According to r²SCAN+rVV10, Y8SbTe4Se3 (space group R-3m) has an E$_{F}$-referenced center of mass of the occupied Te 5s partial DOS of -12.67 eV, a tellurium 5p occupation number per atom of 4.6, an E$_{F}$-referenced center of mass of the occupied Te 5p partial DOS of -4.29 eV, a selenium 4p occupation number per atom of 4.5 and an E$_{F}$-referenced center of mass of the occupied Se 4p partial DOS of -5.36 eV.